Calculated properties

Formula	Space group	Case	Method	Result
Ag (111) on top of Sc5Ge3 (0001)	-	-	r2SCAN+rVV10	work of separation W_sep 2.27 J/m²; minimum interfacial distance 2.62 angstrom; Φ(Ag) − Φ(Sc5Ge3) 1.93 eV
Y2GeTe4	C2/m, #12	-	hybrid DFT (HSE06)	electronic dielectric constant 11.3; refractive index (RI) 3.36; birefringence Δn 0.324; sub-bandgap reflectance 0.293; electronic polarisability 42.2 Å³ per formula unit
Zr5GaBi2	I4/mcm, #140	-	r2SCAN+rVV10	ΔEf -0.60 eV atom⁻¹
fluorite CdF2	-	holes	r2SCAN + spin-orbit coupling	S at carrier concentration 1e+18 cm⁻³ and T = 900 K 913 μV K⁻¹; S at carrier concentration 1e+19 cm⁻³ and T = 900 K 715 μV K⁻¹; S at carrier concentration 1e+20 cm⁻³ and T = 900 K 516 μV K⁻¹; S at carrier concentration 1e+21 cm⁻³ and T = 900 K 319 μV K⁻¹
MgCd2F6	P-31m, #162	constrained to the MgZn2F6 lattice	DFT (PBEsol)	elastic tensor component C33 174.0 GPa; elastic tensor component C44 58.32 GPa; Poisson's ratio νH in the Hill approximation 0.439; polycrystalline longitudinal elastic wave velocity vl 5.851 km/s; polycrystalline transverse sound velocity 1.928 km/s; Debye temperature from elastic constants 292.1 K
NaInSTe	Cc, #9	-	MACE-MPA-0 (machine-learned potential)	softest optical mode frequency at q = 0 (negative if unstable) 44.82 cm-1
Sr7CoRh2	Cmc2_1, #36	-	DFT (r2SCAN)	incompressibility 24 GPa
HfZrO4	Pc	Ta on Hf's site next to Y on Hf's site, an ordered alloy	DFT (r2SCAN)	E_bind (Ta(Hf)^{+} + Y(Hf)^{0} ⇌ (Ta(Hf)-Y(Hf))^{+}, isolated defects minus complex) 0.06 eV; E_bind (Ta(Hf)^{+} + Y(Hf)^{-} ⇌ (Ta(Hf)-Y(Hf))^{0}, isolated defects minus complex) 0.23 eV; E_bind (Ta(Hf)^{0} + Y(Hf)^{-} ⇌ (Ta(Hf)-Y(Hf))^{-}, isolated defects minus complex) 0.05 eV